First-principles data

C26H26Cd2N4O10 [P-1] by r²SCAN + SOC → valence-band spin-splitting energy 0.00 meV, linear-in-k valence-band spin-splitting parameter 0.00 eV Å, energy separation of the spin-split conduction bands 0.00 meV, spin-splitting coefficient α for conduction electrons 0.00 eV Å
Ti2CaBaO6 [Amm2] by r²SCAN with the gap of HSE06, with independent particles → film k at 633 nm 0.00, refractive index n of the film at 633 nm 2.24
Cr4La3SrO12 [Cm] by r²SCAN+U → La 5d orbital occupancy per atom 1.1, occupied La 5d band center relative to the Fermi level -3.71 eV, La 4f orbital occupancy per atom 0.2, occupied La 4f band center relative to the Fermi level -2.73 eV, Cr 3d orbital occupancy per atom 4.1, occupied Cr 3d band center relative to the Fermi level -2.78 eV
BaCu4As2 [R-3m], (10-11) surface, ending in Cu over As by r2SCAN → E_vac − EF 3.58 eV
P6/mmm LaZn5(10-10) on Cmc21 SrBi2Ta2O9(110) by r²SCAN+rVV10 (remark: this method failed a lab check: work of separation) → ideal work of separation (W_sep) 2.37 J m⁻²
IrRh3 [P63/mmc], with the lattice vectors of Rh3Co by PBEsol+DMFT → max. long-lived d moment (PM state) 0.131 μB, max. d-shell μ_inst 1.298 μB, quasiparticle mass renormalization 1.151
HfNiCu [Cmmm] by r2SCAN → Cu quadrupolar coupling constant CQ (absolute value) 4.26 MHz, highest NQR transition frequency for Cu 2.14 MHz
Al5Rh6Mn [Cmmm] by r²SCAN + SOC → magnetocrystalline anisotropy energy per unit volume 0.051 MJ/m³, magnetocrystalline energy 0.051 meV per magnetic atom, anisotropy field 0.38 T, magnetic hardness parameter √(K/(μ₀M_s²)) 0.74, BH_max limit 23 kJ/m³, spin-only saturation magnetization μ₀M_s 0.34 T
Mg2AlSbO6 [R3] by r2SCAN → Kurtz–Perry effective second-harmonic generation coefficient dKP 1.04 pm/V, largest nonlinear optical coefficient d with fundamental and second harmonic polarised in the same direction 1.58 pm/V, nonlinear optical Miller delta δM 0.077 pm/V
GaLa2N3 [C2/c], 300 K by r2SCAN → phononic part of the thermal conductivity for heat flow along the crystallographic a axis 2.7 W/m·K, lattice thermal conductivity along [010] 2.6 W/m·K, κ_lat (c axis) 2.8 W/m·K
Cs4HFBr2 [P2/m] by SevenNet-0 (machine-learned potential) → G_VRH 6.68 GPa, Young's modulus (Voigt–Reuss–Hill average) 17.06 GPa, ω_max(Γ) of the simulation cell 483.4 1/cm, Poisson's ratio (Voigt–Reuss–Hill average) 0.277, polycrystalline longitudinal elastic wave velocity vl 2.459 km s⁻¹, polycrystalline transverse sound velocity 1.365 km s⁻¹
SnNa4Se4 [P-421c] by r²SCAN+rVV10 → average second-order on-site IFC of Na atoms 32 N/m, average second-order on-site IFC of Sn atoms 205 N/m, average second-order on-site IFC of Se atoms 88 N/m
CuFe4Cr [F-43m] by PET-OMat-S (machine-learned potential) → lowest ω_opt(Γ) (< 0 if imaginary) 91.71 1/cm
Ni3V3Ta6C2 [Imm2] by r2SCAN → plasma energy ħω_p 1.31 eV, root-mean-square Fermi velocity 1.08 ×10⁵ m/s, product of resistivity and mean free path 33.9 ×10⁻¹⁶ Ω m², minimum plasma energy ħω_p 1.14 eV, highest plasma frequency ωp in any direction 1.42 eV, resistivity scaling figure of merit ρλ for the best axis 28.6 ×10⁻¹⁶ Ω m²
SnHfSe2Te2 [C2/m] by HSE06+D3(BJ) → lowest ω_opt(Γ) (< 0 if imaginary) 28.36 1/cm
Os2Ca2Si2C [C2/m] by r2SCAN → Fermi-level density of states g(EF) in the presence of SOC 0.36 per eV per atom, cohesive energy with SOC 5.80 eV/atom
Ta5Sc [Cm], at p = 1 GPa by PET-OMAD-S (machine-learned potential) → V/N 18.2 A^3/atom
Gd3Bi2O8 [Cm], 155Gd Mössbauer spectrum by r2SCAN → mean isomer shift δ with respect to a source in SmPd3 0.50 mm/s
Cu3Hg2Ga3Ge4Te16 [P-4] by HSE06 → magnetic moment per atom 0.00 μB per atom
InCo2Nb2Sb [I-42d] by r²SCAN + SOC (remark: The undoped crystal's own electrons and holes change the coefficient by 10 μV/K or more up to 10¹⁹ per cm³ at 900 K, and the second set's often at heavier doping and lower temperature too. Those values hang on the gap, and on giving electrons and holes the same relaxation time. HSE06 gives these bands a gap of 0.89 eV) → S (undoped, 600 K) 275 μV K⁻¹, S (undoped, 900 K) 127 μV K⁻¹
Ca7SCl12 [R-3] by HSE06 → calculated energy gap 6.06 eV
Sb4O5Br2 [P21/c] by r2SCAN → mean atoms-in-molecules (AIM) charge on Sb 1.95 e, mean atoms-in-molecules (AIM) charge on O -1.30 e, mean atoms-in-molecules (AIM) charge on Br -0.67 e
HfPd7P2 [I4/mmm] by r2SCAN (remark: metallic, and in good metals electrons carry most of the heat) → ratio of bulk to shear moduli (K/G) 3.03, longitudinal elastic wave velocity (vl) 4.96 km s⁻¹, transverse wave speed cT 2.38 km s⁻¹, average sound velocity 2.67 km s⁻¹, Debye temperature 319 K, κph,min 0.87 W/m·K
HgPt6Fe [P4/mmm], with the lattice vectors of FePt6Zn by rMS-RPBEl → magnetic moment per atom 0.52 μB per atom